- Lu5Ru2O12 (lutetium ruthenium oxide) in C2/m: DFT (r2SCAN) vibrational contribution to the entropy at 50 K 27 J/(mol K), vibrational contribution to the entropy at 100 K 101 J/(mol K), vibrational contribution to the entropy at 200 K 255 J/(mol K), vibrational contribution to the entropy at 298 K 388 J/(mol K), vibrational contribution to the entropy at 600 K 674 J/(mol K), vibrational contribution to the entropy at 1000 K 906 J/(mol K)
- spinel CoRh2S4: DFT (r2SCAN) vibrational contribution to the entropy at 50 K 8.4 J/(mol K), vibrational contribution to the entropy at 100 K 38.5 J/(mol K), vibrational contribution to the entropy at 200 K 109.9 J/(mol K), vibrational contribution to the entropy at 298 K 167.3 J/(mol K), vibrational contribution to the entropy at 600 K 280.7 J/(mol K), vibrational contribution to the entropy at 1000 K 368.2 J/(mol K)
- BiSiTe3 in P-31m: r2SCAN+rVV10 vibrational contribution to the entropy at 50 K 45.5 J/(mol K), vibrational contribution to the entropy at 100 K 100.5 J/(mol K), vibrational contribution to the entropy at 200 K 172.0 J/(mol K), vibrational contribution to the entropy at 298 K 218.0 J/(mol K), vibrational contribution to the entropy at 600 K 302.5 J/(mol K), vibrational contribution to the entropy at 1000 K 365.5 J/(mol K)
- Ba3SrCa2Te6 in C2/m: r2SCAN+rVV10 vibrational contribution to the entropy at 50 K 98 J/(mol K), vibrational contribution to the entropy at 100 K 246 J/(mol K), vibrational contribution to the entropy at 200 K 434 J/(mol K), vibrational contribution to the entropy at 298 K 550 J/(mol K), vibrational contribution to the entropy at 600 K 757 J/(mol K), vibrational contribution to the entropy at 1000 K 910 J/(mol K)
- AlGeP in P3m1: DFT (r2SCAN) vibrational contribution to the entropy at 50 K 5.1 J/(mol K), vibrational contribution to the entropy at 100 K 18.6 J/(mol K), vibrational contribution to the entropy at 200 K 48.3 J/(mol K), vibrational contribution to the entropy at 298 K 72.0 J/(mol K), vibrational contribution to the entropy at 600 K 120.0 J/(mol K), vibrational contribution to the entropy at 1000 K 157.5 J/(mol K)
- Fr2VCl6 (francium vanadium chloride) in I4/mmm: r2SCAN+U+rVV10 vibrational contribution to the entropy at 50 K 71.1 J/(mol K), vibrational contribution to the entropy at 100 K 156.6 J/(mol K), vibrational contribution to the entropy at 200 K 280.8 J/(mol K), vibrational contribution to the entropy at 298 K 362.7 J/(mol K), vibrational contribution to the entropy at 600 K 514.8 J/(mol K), vibrational contribution to the entropy at 1000 K 628.2 J/(mol K)
- AgAlTeS in Cc: r2SCAN+rVV10 vibrational contribution to the entropy at 50 K 27.6 J/(mol K), vibrational contribution to the entropy at 100 K 60.8 J/(mol K), vibrational contribution to the entropy at 200 K 110.8 J/(mol K), vibrational contribution to the entropy at 298 K 145.6 J/(mol K), vibrational contribution to the entropy at 600 K 212.0 J/(mol K), vibrational contribution to the entropy at 1000 K 262.4 J/(mol K)
- NaCdSb in Pnma: r2SCAN+rVV10 vibrational contribution to the entropy at 50 K 24.3 J/(mol K), vibrational contribution to the entropy at 100 K 59.4 J/(mol K), vibrational contribution to the entropy at 200 K 105.9 J/(mol K), vibrational contribution to the entropy at 298 K 134.4 J/(mol K), vibrational contribution to the entropy at 600 K 186.3 J/(mol K), vibrational contribution to the entropy at 1000 K 224.4 J/(mol K)
- GeSe in R-3m: r2SCAN+rVV10 vibrational contribution to the entropy at 50 K 10.2 J/(mol K), vibrational contribution to the entropy at 100 K 29.2 J/(mol K), vibrational contribution to the entropy at 200 K 57.8 J/(mol K), vibrational contribution to the entropy at 298 K 76.4 J/(mol K), vibrational contribution to the entropy at 600 K 110.6 J/(mol K), vibrational contribution to the entropy at 1000 K 135.8 J/(mol K) [lab value: GeSe (Pnma): standard entropy = 78.2 J/(mol K) (298 K)]
- Ta2V3Si (tantalum vanadium silicide) in P63/mmc: DFT (r2SCAN) vibrational contribution to the entropy at 50 K 12.6 J/(mol K), vibrational contribution to the entropy at 100 K 49.2 J/(mol K), vibrational contribution to the entropy at 200 K 120.6 J/(mol K), vibrational contribution to the entropy at 298 K 172.8 J/(mol K), vibrational contribution to the entropy at 600 K 271.8 J/(mol K), vibrational contribution to the entropy at 1000 K 347.4 J/(mol K)
- NH4(HF)4F in I41/a: r2SCAN+rVV10 vibrational contribution to the entropy at 50 K 28 J/(mol K), vibrational contribution to the entropy at 100 K 78 J/(mol K), vibrational contribution to the entropy at 200 K 162 J/(mol K), vibrational contribution to the entropy at 298 K 227 J/(mol K), vibrational contribution to the entropy at 600 K 370 J/(mol K), vibrational contribution to the entropy at 1000 K 497 J/(mol K)
- Ag3BiCd2O6 (silver bismuth cadmium oxide) in C2/m: DFT (r2SCAN) vibrational contribution to the entropy at 50 K 58 J/(mol K), vibrational contribution to the entropy at 100 K 134 J/(mol K), vibrational contribution to the entropy at 200 K 258 J/(mol K), vibrational contribution to the entropy at 298 K 353 J/(mol K), vibrational contribution to the entropy at 600 K 542 J/(mol K), vibrational contribution to the entropy at 1000 K 691 J/(mol K)
- Sm3SbO3 in C2/m: DFT (r2SCAN) vibrational contribution to the entropy at 50 K 24.5 J/(mol K), vibrational contribution to the entropy at 100 K 72.8 J/(mol K), vibrational contribution to the entropy at 200 K 151.9 J/(mol K), vibrational contribution to the entropy at 298 K 209.3 J/(mol K), vibrational contribution to the entropy at 600 K 323.4 J/(mol K), vibrational contribution to the entropy at 1000 K 410.2 J/(mol K)
- Sr2CdAs2 in Cmc21: r2SCAN+rVV10 vibrational contribution to the entropy at 50 K 28.5 J/(mol K), vibrational contribution to the entropy at 100 K 81.5 J/(mol K), vibrational contribution to the entropy at 200 K 156.5 J/(mol K), vibrational contribution to the entropy at 298 K 204.0 J/(mol K), vibrational contribution to the entropy at 600 K 289.5 J/(mol K), vibrational contribution to the entropy at 1000 K 353.0 J/(mol K)
- inverse weberite MnFeF5·2H2O: r2SCAN+U vibrational contribution to the entropy at 50 K 21 J/(mol K), vibrational contribution to the entropy at 100 K 70 J/(mol K), vibrational contribution to the entropy at 200 K 172 J/(mol K), vibrational contribution to the entropy at 298 K 254 J/(mol K), vibrational contribution to the entropy at 600 K 425 J/(mol K), vibrational contribution to the entropy at 1000 K 566 J/(mol K)
- K2CdAu4S4 (potassium cadmium gold sulfide) in Ibam: DFT (r2SCAN) vibrational contribution to the entropy at 50 K 111 J/(mol K), vibrational contribution to the entropy at 100 K 221 J/(mol K), vibrational contribution to the entropy at 200 K 372 J/(mol K), vibrational contribution to the entropy at 298 K 472 J/(mol K), vibrational contribution to the entropy at 600 K 657 J/(mol K), vibrational contribution to the entropy at 1000 K 795 J/(mol K)